First-principles data

compound; theory; remark; result
La3TaO7(110) (Cmcm)/AgScSe2(10-10) (P-3m1) interface, lattice match 2; r2SCAN+rVV10; -; "ideal work of separation 1.21 J m-2; shortest nearest-neighbor distance across the interface 1.88 Å; dipole potential step across the interface -1.60 eV"
Pnma CaSnO3(100) on Fm-3m Na2O(110); r2SCAN+rVV10; -; "ideal work of separation 1.88 J m-2; shortest nearest-neighbor distance across the interface 2.09 Å; dipole potential step across the interface 2.49 eV"
P4/mmm PdHg(110) on P4mm PbTiO3(100); r2SCAN+rVV10; this method failed a lab check: work of separation; ideal work of separation 0.919 J m-2
CuPN2(110) (I-42d)/Ba2TiO4(001) (P21/c) interface; r2SCAN+rVV10; -; "ideal work of separation 1.37 J m-2; shortest nearest-neighbor distance across the interface 1.60 Å; dipole potential step across the interface 3.64 eV"
Cu(100) (Fm-3m)/MoB2(10-11) (R-3m) interface; r2SCAN+rVV10; -; "ideal work of separation 4.08 J m-2; shortest nearest-neighbor distance across the interface 2.00 Å; interfacial contact potential -0.498 eV"
I-42m Zr3GeO8(001) on Fd-3m Gd2Ti2O7(100); r2SCAN+rVV10; -; "ideal work of separation 1.91 J m-2; shortest nearest-neighbor distance across the interface 2.01 Å; dipole potential step across the interface 0.49 eV"
IrF3(01-12) (R-3c)/GaF3(01-12) (R-3c) interface; r2SCAN+rVV10; -; "ideal work of separation 2.26 J m-2; shortest nearest-neighbor distance across the interface 1.89 Å; dipole potential step across the interface -0.588 eV"
Ir(111) (Fm-3m)/MoO2(100) (P21/c) interface, lattice match 3; r2SCAN+rVV10; -; "ideal work of separation 2.50 J m-2; shortest nearest-neighbor distance across the interface 2.02 Å; interfacial contact potential 1.23 eV"
AuSn4(010) (Ccce)/Ti2GaC(0001) (P63/mmc) interface; r2SCAN+rVV10; -; "ideal work of separation 3.43 J m-2; shortest nearest-neighbor distance across the interface 2.80 Å; interfacial contact potential -0.63 eV"
FeSi(100) (P213)/GeTe(100) (Fm-3m) interface; r2SCAN+rVV10; -; "ideal work of separation 2.12 J m-2; shortest nearest-neighbor distance across the interface 2.43 Å; dipole potential step across the interface 0.15 eV"
P21/m HfS3(001) on P-31m Li2ZrF6(10-10); r2SCAN+rVV10; -; "ideal work of separation 0.25 J m-2; shortest nearest-neighbor distance across the interface 2.87 Å; dipole potential step across the interface -0.03 eV"
Ti5Si4(001) (P41212)/HfN(100) (Fm-3m) interface; r2SCAN+rVV10; -; "ideal work of separation 2.39 J m-2; shortest nearest-neighbor distance across the interface 2.05 Å; interfacial contact potential 1.49 eV"
F-43m CdTe(110) on Fm-3m K2PdCl6(110); r2SCAN+rVV10; -; "ideal work of separation 0.23 J m-2; shortest nearest-neighbor distance across the interface 2.73 Å; dipole potential step across the interface -0.73 eV"
In(101)–TiO2(001) (brookite structure) interface; r2SCAN+rVV10; this method failed a lab check: a work of adhesion's change between two substrates; "ideal work of separation 0.56 J m-2; effective work of adhesion min(W_sep, 2γ_metal) 0.56 J m-2; wetting angle θ 85 °"
FeNi3(111) (Pm-3m)/YGa2(0001) (P6/mmm) interface; r2SCAN+rVV10; -; "ideal work of separation 3.45 J m-2; shortest nearest-neighbor distance across the interface 2.50 Å; interfacial contact potential 0.848 eV"
ZnAl2Te4(100) (I-4)/K2MgH4(001) (I4/mmm) interface; r2SCAN+rVV10; -; "ideal work of separation 0.13 J m-2; shortest nearest-neighbor distance across the interface 3.08 Å; dipole potential step across the interface 0.58 eV"